{"formula": "Ca3Se2S", "sg": "P-3m1", "xc": "r2SCAN+rVV10", "isochoric heat capacity (50 K) [J/(mol K)]": 36.0, "isochoric heat capacity (100 K) [J/(mol K)]": 92.4, "isochoric heat capacity (200 K) [J/(mol K)]": 130.8, "isochoric heat capacity (298 K) [J/(mol K)]": 141.0, "isochoric heat capacity (600 K) [J/(mol K)]": 147.6, "isochoric heat capacity (1000 K) [J/(mol K)]": 148.8}
{"formula": "tetragonal AlV3", "sg": "P4/mmm", "xc": "r2SCAN", "energy above hull [meV/atom]": 63, "cohesive energy [eV/atom]": 4.62, "states at Fermi level [per eV per atom]": 0.41, "unenhanced Sommerfeld coefficient [mJ/(mol K²)]": 3.84, "density [g/cm³]": 5.26}
{"formula": "cubic Mn21Nb2C6", "sg": "Fm-3m", "xc": "r2SCAN", "energy above hull [meV/atom]": 148, "cohesive energy [eV/atom]": 4.35, "states at Fermi level [per eV per atom]": 0.59, "unenhanced Sommerfeld coefficient [mJ/(mol K²)]": 40.0, "density [g/cm³]": 7.43}
{"formula": "hexagonal RuCo3Ta2", "sg": "P6_3/mmc", "xc": "r2SCAN", "energy above hull [meV/atom]": 74, "cohesive energy [eV/atom]": 6.20, "states at Fermi level [per eV per atom]": 1.19, "unenhanced Sommerfeld coefficient [mJ/(mol K²)]": 16.86, "density [g/cm³]": 13.28, "formation energy with spin-orbit coupling [eV/atom]": -0.143}
{"formula": "orthorhombic MoTiSi", "sg": "Ima2", "xc": "PBEsol+DMFT", "electronic heat capacity coefficient γ [mJ/(mol K²)]": 3.996}
{"formula": "AuSn4 with 3 of 16 Sn atoms replaced by Zn", "xc": "r2SCAN", "remark": "it fails the test of stability", "volume change on forming from the elements [%]": 3.50, "heat of formation [eV/atom]": -0.0642, "energy above competing phases [eV/atom]": 0.0488}
{"formula": "hexagonal Sn3Sc2Ba", "sg": "P6/mmm", "xc": "PET-MAD, harmonic, on a structure that the potential relaxed and DFT didn't", "ratio of the lowest phonon gap's upper edge to its lower (1 if there is no gap) by a learned potential": 1.15, "zero-point energy by a learned potential [meV per atom]": 23.3, "vibrational entropy at 298 K by a learned potential [J/(mol K)]": 250.2}
{"formula": "tetragonal ZnAg2Ba3", "sg": "P4/mmm", "xc": "r2SCAN", "energy above hull [meV/atom]": 41, "cohesive energy [eV/atom]": 2.42, "states at Fermi level [per eV per atom]": 0.92, "unenhanced Sommerfeld coefficient [mJ/(mol K²)]": 12.96, "density [g/cm³]": 5.63}
{"formula": "NbPd6In", "sg": "P4/mmm", "xc": "r2SCAN", "energy above hull [meV/atom]": 0.0, "cohesive energy [eV/atom]": 4.68, "states at Fermi level [per eV per atom]": 0.16, "unenhanced Sommerfeld coefficient [mJ/(mol K²)]": 3.04, "density [g/cm³]": 11.26}
{"formula": "cubic AlGaGe", "sg": "F-43m", "xc": "r2SCAN", "energy above hull [meV/atom]": 152, "cohesive energy [eV/atom]": 3.29, "states at Fermi level [per eV per atom]": 0.17, "unenhanced Sommerfeld coefficient [mJ/(mol K²)]": 1.17, "density [g/cm³]": 4.73}
{"formula": "Ba3ZnNb2O9", "sg": "P-3m1", "xc": "r2SCAN, quasi-harmonic to first order, at constant pressure, with the electrons' part, if any", "heat capacity at constant pressure at 300 K by r2SCAN [J/(mol K)]": 314}
{"formula": "WC-type NbN", "case": "pressurized to 2.5 GPa", "xc": "r2SCAN", "lowest optical phonon at the zone centre (negative if imaginary) [cm⁻¹]": 527.0, "mean linear thermal expansion coefficient at 300 K [10⁻⁶/K]": 4.073, "thermal expansion coefficient across the c axis at 300 K [10⁻⁶/K]": 4.247, "thermal expansion coefficient along the c axis at 300 K [10⁻⁶/K]": 3.725, "mean Grüneisen parameter at 300 K": 1.495, "heat capacity at constant pressure at 300 K [J/(mol K)]": 36.50, "experiment": "NbN (cubic, Fm-3m) at ambient pressure: linear thermal expansion coefficient 10.1 10⁻⁶/K (293 to 1273 K), heat capacity 45 J/(mol K); NbN (fcc, Fm-3m) at ambient pressure: linear thermal expansion coefficient 10.1 10⁻⁶/K"}
{"formula": "trigonal WCuS2Se2", "sg": "P-3m1", "xc": "PBEsol+DMFT", "electronic heat capacity coefficient γ [mJ/(mol K²)]": 17.808}
{"formula": "cubic Ru2NbTi", "sg": "Pm-3m", "xc": "r2SCAN, harmonic", "ratio of the lowest phonon gap's upper edge to its lower (1 if there is no gap) by r2SCAN": 1, "zero-point energy by r2SCAN [meV per atom]": 32.6, "vibrational entropy at 298 K by r2SCAN [J/(mol K)]": 125.2}
{"formula": "MgTaRuRh", "sg": "F-43m", "xc": "r2SCAN", "energy above hull [meV/atom]": 0.0, "cohesive energy [eV/atom]": 5.93, "states at Fermi level [per eV per atom]": 0.08, "unenhanced Sommerfeld coefficient [mJ/(mol K²)]": 0.72, "density [g/cm³]": 11.28, "formation energy with spin-orbit coupling [eV/atom]": -0.580}
{"formula": "tetragonal Zn3CuTi4", "sg": "P4/mmm", "xc": "r2SCAN", "energy above hull [meV/atom]": 20, "cohesive energy [eV/atom]": 3.59, "states at Fermi level [per eV per atom]": 0.55, "unenhanced Sommerfeld coefficient [mJ/(mol K²)]": 10.32, "density [g/cm³]": 6.21}
{"formula": "AuI", "sg": "P42/ncm", "xc": "r2SCAN+rVV10", "vibrational entropy (50 K) [J/(mol K)]": 31.4, "vibrational entropy (100 K) [J/(mol K)]": 58.2, "vibrational entropy (200 K) [J/(mol K)]": 90.0, "vibrational entropy (298 K) [J/(mol K)]": 109.4, "vibrational entropy (600 K) [J/(mol K)]": 144.0, "vibrational entropy (1000 K) [J/(mol K)]": 169.4, "experiment": "standard entropy 119 J/(mol K) (298 K)"}
{"formula": "rhombohedral ZnRhSr2", "sg": "R3m", "xc": "PBEsol+DMFT", "electronic heat capacity coefficient γ [mJ/(mol K²)]": 7.748}
{"formula": "rhombohedral Ni14Zr2Si3", "sg": "R-3m", "xc": "r2SCAN", "energy above hull [meV/atom]": 0.0, "cohesive energy [eV/atom]": 5.24, "states at Fermi level [per eV per atom]": 0.72, "unenhanced Sommerfeld coefficient [mJ/(mol K²)]": 32.1, "density [g/cm³]": 8.14}
{"formula": "amorphous W70N30", "xc": "r2SCAN", "remark": "a learned potential made the glass", "states at Fermi level [per eV per atom]": 0.46, "bare Sommerfeld coefficient [×10⁻⁴ k_B/K per atom]": 1.3}
{"formula": "okayamalite (Ca2SiB2O7)", "xc": "r2SCAN", "isochoric heat capacity (50 K) [J/(mol K)]": 11, "isochoric heat capacity (100 K) [J/(mol K)]": 54, "isochoric heat capacity (200 K) [J/(mol K)]": 132, "isochoric heat capacity (298 K) [J/(mol K)]": 184, "isochoric heat capacity (600 K) [J/(mol K)]": 256, "isochoric heat capacity (1000 K) [J/(mol K)]": 282}
{"formula": "trigonal Ca2SrP2", "sg": "P-3m1", "xc": "r2SCAN", "lowest optical phonon at the zone centre (negative if imaginary) [cm⁻¹]": 107.3, "mean linear thermal expansion coefficient at 300 K [10⁻⁶/K]": 12.45, "mean Grüneisen parameter at 300 K": 1.185, "heat capacity at constant pressure at 300 K [J/(mol K)]": 117.95, "entropy at 298.15 K [J/(mol K)]": 160.90}
{"formula": "WMoRu6", "sg": "P-6m2", "xc": "r2SCAN", "energy above hull [meV/atom]": 0.0, "cohesive energy [eV/atom]": 6.47, "states at Fermi level [per eV per atom]": 0.99, "unenhanced Sommerfeld coefficient [mJ/(mol K²)]": 18.64, "density [g/cm³]": 13.13, "formation energy with spin-orbit coupling [eV/atom]": -0.048}
{"formula": "tetragonal PtY4", "sg": "I4/m", "xc": "r2SCAN", "energy above hull [meV/atom]": 75, "cohesive energy [eV/atom]": 4.96, "states at Fermi level [per eV per atom]": 0.56, "unenhanced Sommerfeld coefficient [mJ/(mol K²)]": 6.55, "density [g/cm³]": 6.40, "formation energy with spin-orbit coupling [eV/atom]": -0.521}